DFT results

* Sn3SeTe2 [#164]: DFT (PBE) conventional cell volume (Z = 1) 186.1 Å³
* Zn3RbCs2H9 [#166]: DFT (r2SCAN) unit cell volume (hexagonal axes, Z = 3) 645.2 Å³
* In4TeSe2S [#156]: SevenNet-l3i5+D3(BJ) (machine-learned potential) volume of the unit cell 243.0 Å³, number of formula units Z 1
* Ni3Ga2Al [P-3m1]: DFT (PBEsol) cell volume (6 atoms) 70.82 Å³